Calculated properties

When Ge2P2S6 (Pc) is calculated with r²SCAN and r²SCAN+rVV10 (remark: signs depend on the cell's orientation), the Pockels coefficient r$_{53}$ is -0.90 pm/V, the Pockels coefficient r$_{42}$ is -0.84 pm/V, the Pockels coefficient r$_{13}$ is 0.65 pm/V and the Pockels coefficient r$_{31}$ is 0.12 pm/V.

When InGaS3 (P61) is calculated with r2SCAN (remark: signs depend on the cell's orientation), the Pockels coefficient r$_{33}$ is 1.36 pm/V, the Pockels coefficient r$_{13}$ is -0.70 pm/V, the Pockels coefficient r$_{51}$ is -0.66 pm/V and the Pockels coefficient r$_{41}$ is 0.06 pm/V.